| Formula | Symmetry | Theory | Energy above hull [meV/atom] | Cohesive energy [eV/atom] | Density [g/cm³] | Formation energy with spin-orbit coupling [eV/atom] |
|---|---|---|---|---|---|---|
| CaAu2F12 | P-4m2 | r2SCAN+rVV10 | 34 | 3.03 | 4.70 | -1.694 |